Task: estimate the DSH result for Ba$_2$O$_3$SSr$_2$ in I4/mmm, no. 139.
Answer: calculated band gap 4.17 eV

Q: What does HSE06 give for Cd3InGa2Sb3S3 in Cm?
A: The calculated band gap is 0.68 eV.

Task: estimate the r2SCAN result for Co$_{10}$HfY in Pmmm, no. 47.
Answer: calculated band gap 0.00 eV

Q: What does HSE06 give for Cs$_2$HfSc$_2$Se$_6$ in C2/m, no. 12?
A: The calculated band gap is 2.00 eV.

Q: What does HSE06 give for H$_6$HgK$_2$Zn$_2$ in P$\bar{1}$, no. 2?
A: The calculated band gap is 3.60 eV.

Task: estimate the HSE06 result for O$_4$SiZn$_2$ in I$\bar{4}$2d, no. 122 (at 6 gigapascals).
Answer: calculated band gap 4.97 eV
In the lab, O4SiZn2 (willemite, R-3) at ambient pressure shows a band gap of 5.4 eV.

Q: What does GW (G0W0 from r²SCAN) give for orthoferrite FeO$_3$Y?
A: The calculated band gap is 2.93 eV.
Experiment gives it a band gap of 2.6 eV (n-type electrode).

Task: estimate the mTASK result for Hg$_3$S$_2$Se in R3m, no. 160 (remark: doubtful: so small a gap may close between the k-points).
Answer: calculated band gap 0.10 eV

Task: estimate the r²SCAN+D3(BJ) result for Se3S in P1.
Answer: calculated band gap 1.65 eV

Q: What does r2SCAN give for Na$_2$O$_4$Rb in P1, no. 1?
A: The calculated band gap is 0.00 eV.

Task: estimate the HSE06 result for Ge$_2$IrLaZn in I$\bar{4}$m2, no. 119.
Answer: calculated band gap 0.00 eV

Task: estimate the HSE06 result for Ag$_2$F$_8$FeRb in P$\bar{1}$, no. 2.
Answer: calculated band gap 2.73 eV

Q: What does r²SCAN+U give for Rb3PuV2O8 in P-3m1?
A: The calculated band gap is 1.46 eV.

Task: estimate the HSE06 result for ScNbFe4 in F-43m.
Answer: calculated band gap 0.00 eV

Q: What does DD-r²SCANH give for CdMgNb$_2$S$_7$ in C2, no. 5?
A: The calculated band gap is 1.31 eV.

Q: What does DD-r²SCANH with spin-orbit coupling give for In$_3$MgP$_5$Sn in P2$_1$, no. 4?
A: The calculated band gap is 1.95 eV.